Simulation summary

* Sr$_{3}$Zn$_{6}$Ga$_{3}$Pb$_{2}$Ge (Fmm2, orthorhombic): r²SCAN cell volume 1326 Å³, number of formula units Z 4
* GaS (R-3m): HSE06+D3 cell volume (hexagonal axes, 12 atoms) 264.8 Å³, volume per atom 22.07 Å³
* NbTiAl10 (P312): GGA-PBEsol cell volume (Z = 1) 192.5 Å³, volume per atom 16.04 Å³
* FrAg$_{2}$CuS$_{2}$ (C2/m, monoclinic): PET-MAD-S 1.6 (machine-learned potential) (remark: doubtful: it relaxed to a cell whose proportions differ from the given one's by over 8%) cell volume 373.2 Å³, number of formula units Z 2, volume per atom 31.10 Å³
* Ta$_{2}$VRu$_{5}$B$_{2}$ (P4/mbm, tetragonal): r²SCAN cell volume (Z = 2) 253.8 Å³
* Al$_{3}$Ga$_{3}$P$_{2}$As$_{4}$ (Cm, monoclinic): PET-OMat-S (machine-learned potential) cell volume (24 atoms) 544.2 Å³, volume per atom 22.68 Å³
* Y$_{6}$Au$_{4}$AlGa (Pmmm, orthorhombic): r²SCAN cell volume 277.3 Å³, number of atoms in the cell 12
* Ni$_{3}$IrO$_{5}$ (P$\bar{1}$, triclinic): r2SCAN+U cell volume (18 atoms) 184.1 Å³, volume per atom 10.23 Å³
* Sn4Ge4SeSTe6 (P-1, no. 2): r²SCAN cell volume 451.5 Å³, number of formula units Z 1, volume per atom 28.22 Å³
* ThCr4Al8 (I4/mmm): DFT-LDA cell volume 386.6 Å³, number of atoms in the cell 26
* Sn$_{3}$Sb (Pmmm, orthorhombic): PET-OMat-S (machine-learned potential) (remark: doubtful) cell volume 118.0 Å³, number of formula units Z 1
* BaAs$_{2}$O$_{6}$ (C2/c, monoclinic): GGA-PBEsol cell volume 506.8 Å³, number of atoms in the cell 36
* LiAsTe2 (R-3m): r2SCAN+rVV10 cell volume (hexagonal axes) 304.1 Å³, number of atoms in the cell 12
* WRu$_{8}$Pt (Amm2, orthorhombic): r²SCAN cell volume 277.4 Å³, number of formula units Z 2
* LiSnNO (Pmmn): r²SCAN cell volume (8 atoms) 85.11 Å³
* Hg3ZnSTe3 (Amm2): HISS cell volume (16 atoms) 489.7 Å³
* ZnSbP (R3m, rhombohedral): HSE cell volume (hexagonal axes) 184.4 Å³, number of atoms in the cell 9
* Ag2 Au1 Cs1 Te2 (#1): rev-vdW-DF2 cell volume (Z = 2) 376.6 Å³
* Ag$_{2}$GeS$_{3}$ (Cmc2$_{1}$, orthorhombic): HSE06+D3 cell volume 517.0 Å³, number of atoms in the cell 24
* Mn$_{4}$Co$_{2}$SiGe (P$\bar{4}$m2, tetragonal): PET-OMat-S (machine-learned potential) cell volume 91.84 Å³, number of formula units Z 1
* HoZr$_{3}$Ir$_{2}$ (Fd$\bar{3}$m, cubic): r²SCAN cell volume 2042 Å³, number of atoms in the cell 96
* Sc6RuPd2 (P-62m): r²SCAN cell volume (Z = 1) 182.5 Å³
* ZrNbCGe (P-3m1): r²SCAN cell volume 123.4 Å³, number of formula units Z 2
* vacancy-ordered double perovskite cesium zirconium bromide: PET-OMat-S (machine-learned potential) cell volume (36 atoms) 1425 Å³
* YNiO3 (R-3): r2SCAN+U+rVV10 cell volume (hexagonal axes, Z = 6) 312.3 Å³, volume per atom 10.41 Å³
* AgTlO$_{2}$ (R$\bar{3}$m, rhombohedral): PET-OMAD-S (machine-learned potential) cell volume (hexagonal axes) 193.6 Å³, number of atoms in the cell 12, volume per atom 16.13 Å³
* NaCl-type zinc sulfide: optB88-vdW cell volume 134.3 Å³, number of formula units Z 4
* SbGa$_{3}$P$_{2}$As$_{2}$ (Cm, monoclinic): r²SCAN cell volume 365.4 Å³, number of atoms in the cell 16
* WFeRu$_{6}$ (P4/mmm, tetragonal): r²SCAN (remark: not the ground state) cell volume (Z = 1) 109.5 Å³
* Zr6Al2P (P-62m): GGA-PBEsol cell volume (Z = 1) 178.8 Å³, volume per atom 19.87 Å³
* CuPS (Pmn2$_{1}$, orthorhombic): GGA-PBEsol cell volume 93.07 Å³, number of atoms in the cell 6
* ScAl$_{2}$ (P6$_{3}$/mmc, hexagonal): r²SCAN cell volume 431.3 Å³, number of formula units Z 8